{"compound": "MgC2", "space_group": "P42/mnm", "method": "r²SCAN+rVV10", "unit cell volume (6 atoms) [Å³]": 75.84, "volume per atom [Å³]": 12.64}
{"compound": "AgPd₂Sn", "space_group": "F4̄3m, No. 216", "method": "GGA-PBE", "unit cell volume [Å³]": 276.2, "number of atoms in the cell": 16, "volume per atom [Å³]": 17.26}